DFT results

At the r²SCAN+rVV10 level, BiCmI6 (space group C2) shows an electron effective mass parallel to the layers of 19 m_0, an electron DOS effective mass of 11 m_0, an electron effective density of states (Nc) at 300 K of 9.3e+20 cm^-3, a splitting between the lowest CB and the next like-spin CB of 0.01 eV, an energy separation to the opposite-spin conduction band minimum of 0.30 eV and a hole effective mass m_h* of 1.7 m_0.

At the r²SCAN+rVV10 level, Br6HfSr (space group C2/m) shows an electron effective mass parallel to the layers of 1.5 m_0, an electron DOS effective mass of 2.2 m_0, an electron effective density of states (Nc) at 300 K of 8.3e+19 cm^-3, a splitting between the lowest and second-lowest conduction bands of 0.12 eV, a hole effective mass m_h* of 4.0 m_0 and an in-plane m_h* of 4.2 m_0.